Formula	Symmetry	Case	Functional	Result	experimental value
CdI2-type SiS2	P-3m1	-	r2SCAN+rVV10, harmonic	ω_upper/ω_lower of the lowest phonon gap (r2SCAN, 1 if none) 1; r2SCAN ZPE 56.5 meV atom⁻¹; r2SCAN phonon entropy Sph(298 K) 59.7 J/(mol K)	SiS2 (Ibam): standard entropy 80.3 J/(mol K) (298 K)
Sr2LaSbO6	P21/c	-	r2SCAN, harmonic	ω_upper/ω_lower of the lowest phonon gap (r2SCAN, 1 if none) 1.03; r2SCAN ZPE 54.5 meV atom⁻¹; r2SCAN phonon entropy Sph(298 K) 243 J/(mol K)	-
Y2Zr2O7 pyrochlore	-	-	r2SCAN, harmonic	ω_upper/ω_lower of the lowest phonon gap (r2SCAN, 1 if none) 1.05; r2SCAN ZPE 60.6 meV atom⁻¹; r2SCAN phonon entropy Sph(298 K) 241 J/(mol K)	-
Rh3B2 (rhodium boride)	No. 167	-	r2SCAN, harmonic	ω_upper/ω_lower of the lowest phonon gap (r2SCAN, 1 if none) 1.94; r2SCAN ZPE 56.6 meV atom⁻¹; r2SCAN phonon entropy Sph(298 K) 121.5 J/(mol K)	-
CrTiN2 (chromium titanium nitride)	No. 166	-	r2SCAN, harmonic	ω_upper/ω_lower of the lowest phonon gap (r2SCAN, 1 if none) 1.2; r2SCAN ZPE 73.5 meV atom⁻¹; r2SCAN phonon entropy Sph(298 K) 60.4 J/(mol K); CV per unit volume at 298 K (r²SCAN, harmonic) 3.31 MJ/(m³·K)	-
MoTc4Si3 (molybdenum technetium silicide)	No. 140	-	r2SCAN, harmonic	ω_upper/ω_lower of the lowest phonon gap (r2SCAN, 1 if none) 1; r2SCAN ZPE 42.8 meV atom⁻¹; r2SCAN phonon entropy Sph(298 K) 217.6 J/(mol K)	-
In4AsP3	P-43m	-	r2SCAN+rVV10, harmonic	ω_upper/ω_lower of the lowest phonon gap (r2SCAN, 1 if none) 1.22; r2SCAN ZPE 35.6 meV atom⁻¹; r2SCAN phonon entropy Sph(298 K) 267.2 J/(mol K)	-
BaSnSb2 (barium tin antimonide)	No. 62	element: Sn	r2SCAN+rVV10, harmonic	ω_upper/ω_lower of the lowest phonon gap (r2SCAN, 1 if none) 1; r2SCAN ZPE 16.6 meV atom⁻¹; r2SCAN phonon entropy Sph(298 K) 198.0 J/(mol K); r2SCAN Sn-projected mean phonon frequency ⟨ω⟩ 101 1/cm; ⟨F⟩_Sn (r²SCAN) 84 N/m; single-axis r.m.s. atomic displacement √⟨u²⟩ of Sn at T = 0 K (r2SCAN meta-GGA) 0.0432 Å	-
CaC6	P6/mmm	-	r2SCAN, harmonic	ω_upper/ω_lower of the lowest phonon gap (r2SCAN, 1 if none) 1; r2SCAN ZPE 138.1 meV atom⁻¹; r2SCAN phonon entropy Sph(298 K) 74.9 J/(mol K)	-
Sc8Sb4S3	No. 12	-	r2SCAN, harmonic	ω_upper/ω_lower of the lowest phonon gap (r2SCAN, 1 if none) 1.08; r2SCAN ZPE 31.0 meV atom⁻¹; r2SCAN phonon entropy Sph(298 K) 510 J/(mol K)	-
CsTlAg2I4 (cesium thallium silver iodide)	No. 124	element: Ag	r2SCAN+rVV10, harmonic	ω_upper/ω_lower of the lowest phonon gap (r2SCAN, 1 if none) 1; r2SCAN ZPE 12.0 meV atom⁻¹; r2SCAN phonon entropy Sph(298 K) 458.4 J/(mol K); r2SCAN Ag-projected mean phonon frequency ⟨ω⟩ 64 1/cm; ⟨F⟩_Ag (r²SCAN) 34 N/m; single-axis r.m.s. atomic displacement √⟨u²⟩ of Ag at T = 0 K (r2SCAN meta-GGA) 0.0583 Å	-
Ti2CSb	No. 194	-	r2SCAN, harmonic	ω_upper/ω_lower of the lowest phonon gap (r2SCAN, 1 if none) 1.59; r2SCAN ZPE 53.5 meV atom⁻¹; r2SCAN phonon entropy Sph(298 K) 94.0 J/(mol K)	-
Mg5Ta4O15	P1	-	r2SCAN, harmonic	ω_upper/ω_lower of the lowest phonon gap (r2SCAN, 1 if none) 1.02; r2SCAN ZPE 72.5 meV atom⁻¹; r2SCAN phonon entropy Sph(298 K) 403 J/(mol K)	-
KBaBO3	C2/m	-	r2SCAN+rVV10, harmonic	ω_upper/ω_lower of the lowest phonon gap (r2SCAN, 1 if none) 1.7; r2SCAN ZPE 74.8 meV atom⁻¹; r2SCAN phonon entropy Sph(298 K) 148.2 J/(mol K)	-
ZnAl2GeN4	No. 31	-	r2SCAN, harmonic	ω_upper/ω_lower of the lowest phonon gap (r2SCAN, 1 if none) 1.05; r2SCAN ZPE 88.1 meV atom⁻¹; r2SCAN phonon entropy Sph(298 K) 106.4 J/(mol K)	-
YZrTiN3 (yttrium zirconium titanium nitride)	No. 156	-	r2SCAN, harmonic	ω_upper/ω_lower of the lowest phonon gap (r2SCAN, 1 if none) 1.34; r2SCAN ZPE 63.1 meV atom⁻¹; r2SCAN phonon entropy Sph(298 K) 111.0 J/(mol K)	-
Sr2Ge2Si	No. 12	-	r2SCAN, harmonic	ω_upper/ω_lower of the lowest phonon gap (r2SCAN, 1 if none) 1.08; r2SCAN ZPE 28.0 meV atom⁻¹; r2SCAN phonon entropy Sph(298 K) 186.5 J/(mol K)	-
LiIn5Se4S4	No. 216	-	r2SCAN+rVV10, harmonic	ω_upper/ω_lower of the lowest phonon gap (r2SCAN, 1 if none) 1.04; r2SCAN ZPE 32.5 meV atom⁻¹; r2SCAN phonon entropy Sph(298 K) 484 J/(mol K)	-
intermetallic Zr2Nb2Zn	No. 139	-	r2SCAN, harmonic	ω_upper/ω_lower of the lowest phonon gap (r2SCAN, 1 if none) 1; r2SCAN ZPE 26.7 meV atom⁻¹; r2SCAN phonon entropy Sph(298 K) 180.5 J/(mol K)	-
intermetallic DyPdCd2	No. 63	-	r2SCAN, harmonic	ω_upper/ω_lower of the lowest phonon gap (r2SCAN, 1 if none) 1; r2SCAN ZPE 18.9 meV atom⁻¹; r2SCAN phonon entropy Sph(298 K) 179.2 J/(mol K)	-
Ti3N5 (titanium nitride)	No. 129	-	r2SCAN, harmonic	ω_upper/ω_lower of the lowest phonon gap (r2SCAN, 1 if none) 3.05; r2SCAN ZPE 80.6 meV atom⁻¹; r2SCAN phonon entropy Sph(298 K) 128.8 J/(mol K)	-
NaGa3N3H	No. 156	-	r2SCAN, harmonic	ω_upper/ω_lower of the lowest phonon gap (r2SCAN, 1 if none) 1.23; r2SCAN ZPE 85.0 meV atom⁻¹; r2SCAN phonon entropy Sph(298 K) 132.0 J/(mol K)	-
Cu2HgSnTe4 (copper mercury tin telluride)	No. 121	-	r2SCAN+rVV10, harmonic	ω_upper/ω_lower of the lowest phonon gap (r2SCAN, 1 if none) 1; r2SCAN ZPE 20.7 meV atom⁻¹; r2SCAN phonon entropy Sph(298 K) 360.0 J/(mol K)	-
CaCoC (calcium cobalt carbide)	No. 131	-	r2SCAN, harmonic	ω_upper/ω_lower of the lowest phonon gap (r2SCAN, 1 if none) 1.03; r2SCAN ZPE 57.9 meV atom⁻¹; r2SCAN phonon entropy Sph(298 K) 69.6 J/(mol K); CV per unit volume at 298 K (r²SCAN, harmonic) 2.054 MJ/(m³·K)	-
AgCuSb2Te2S2	No. 36	-	r2SCAN+rVV10, harmonic	ω_upper/ω_lower of the lowest phonon gap (r2SCAN, 1 if none) 1.26; r2SCAN ZPE 24.1 meV atom⁻¹; r2SCAN phonon entropy Sph(298 K) 342.4 J/(mol K)	-
Cu2In2SeS3	C2	-	r2SCAN, harmonic	ω_upper/ω_lower of the lowest phonon gap (r2SCAN, 1 if none) 1.07; r2SCAN ZPE 32.7 meV atom⁻¹; r2SCAN phonon entropy Sph(298 K) 278.4 J/(mol K)	-
Ni2Ge	P21/m	-	r2SCAN, harmonic	ω_upper/ω_lower of the lowest phonon gap (r2SCAN, 1 if none) 1; r2SCAN ZPE 34.7 meV atom⁻¹; r2SCAN phonon entropy Sph(298 K) 91.5 J/(mol K)	-
Ca4ZnSi7 (calcium zinc silicide)	No. 187	-	r2SCAN, harmonic	ω_upper/ω_lower of the lowest phonon gap (r2SCAN, 1 if none) 1.03; r2SCAN ZPE 40.3 meV atom⁻¹; r2SCAN phonon entropy Sph(298 K) 344 J/(mol K)	-
Rb3(CO3)F	No. 167	-	r2SCAN+rVV10, harmonic	ω_upper/ω_lower of the lowest phonon gap (r2SCAN, 1 if none) 1.1; r2SCAN ZPE 64.6 meV atom⁻¹; r2SCAN phonon entropy Sph(298 K) 252.8 J/(mol K)	-
D023 HfAl3	-	-	r2SCAN, harmonic	ω_upper/ω_lower of the lowest phonon gap (r2SCAN, 1 if none) 1; r2SCAN ZPE 43.3 meV atom⁻¹; r2SCAN phonon entropy Sph(298 K) 102.0 J/(mol K)	-
CdIn2SiAs4	No. 121	-	r2SCAN, harmonic	ω_upper/ω_lower of the lowest phonon gap (r2SCAN, 1 if none) 1.53; r2SCAN ZPE 31.6 meV atom⁻¹; r2SCAN phonon entropy Sph(298 K) 286.4 J/(mol K)	-
NaCl-type ThN	-	-	r2SCAN, harmonic	ω_upper/ω_lower of the lowest phonon gap (r2SCAN, 1 if none) 1.87; r2SCAN ZPE 40.1 meV atom⁻¹; r2SCAN phonon entropy Sph(298 K) 59.0 J/(mol K)	standard entropy 13.4 cal/(mol K) (single crystal, 298 K)